When Ti(IO3)4 (phase not stated) is measured, the density is 4.08 g/cm³ (305 K, pycnometry).
Q: What does r2SCAN+rVV10 give for Ti(IO3)4 (P-1)?
A: The energy above the convex hull is 0.0 meV atom⁻¹, the energy of cohesion is 3.49 eV atom⁻¹, the crystallographic density Dx is 5.03 g/cc and the energy of formation including the spin-orbit interaction is -0.830 eV atom⁻¹.

Q: What does r2SCAN+rVV10 give for Cs8CrAs14O4 (C2)?
A: The crystallographic density Dx is 4.15 g/cc, the energy above the convex hull of competing phases is 61 meV atom⁻¹ and the energy of cohesion is 3.27 eV atom⁻¹.

Q: What does r2SCAN give for LaGaSi (Pmma)?
A: The imaginary part of the dielectric constant due to interband transitions at 3 eV is 15 and the imaginary part of the dielectric constant due to interband transitions at 5 eV is 7.8.

Q: What does SevenNet-0 (machine-learned potential) give for RuNi3Cu3Al (R3m)?
A: The mean atomic volume is 12.0 Å³/atom.